With r2SCAN+U, we obtain for orthorhombic Li₂CoO₃ (Fddd, #70) a conventional cell volume of 761.3 Å³ and a number of formula units Z of 16.
With MACE-MPA-0 (machine-learned potential), we obtain for MnNi3Al4 (P4/mmm) a conventional cell volume (Z = 1) of 98.04 Å³ and a volume per atom of 12.26 Å³.